Within DFT (r2SCAN), Zr2ZnAs (P21/m) is found to have a formation energy of -0.85 eV atom⁻¹. Within r2SCAN+rVV10, C6H2Cl3NO2 (P-1) is found to have a nitrogen 2p occupation number per atom of 2.0, a VBM-referenced center of mass of the occupied N 2p partial DOS of -7.58 eV, a chlorine 3p occupation number per atom of 5.0 and a VBM-referenced center of mass of the occupied Cl 3p partial DOS of -2.82 eV. N-type conduction in orthorhombic Bi2Se3 (Pnma) was studied in r2SCAN + spin-orbit coupling (remark: The undoped crystal's own electrons and holes change the coefficient by 10 μV/K or more up to 10¹⁹ per cm³ at 900 K, and the second set's often at heavier doping and lower temperature too. Those values hang on the gap, and on giving electrons and holes the same relaxation time. r2SCAN usually makes a gap too narrow. HSE06 gives these bands a gap of 0.99 eV), where its highest power factor normalised by the relaxation time at 300 K equals 6.8 ×10¹⁰ W/(m K² s), its highest power factor normalised by the relaxation time at 600 K equals 13 ×10¹⁰ W/(m K² s) and its highest power factor normalised by the relaxation time at 900 K equals 19 ×10¹⁰ W/(m K² s). Bi2MnGaO6 (P1) was studied in r2SCAN+U, where its VB effective density of states at 300 K equals 3.8e+19 cm⁻³, its E(VB) − E(VB−1) in the spin channel of the valence-band maximum equals 0.84 eV and its energy distance to the opposite-spin VBM equals 0.78 eV.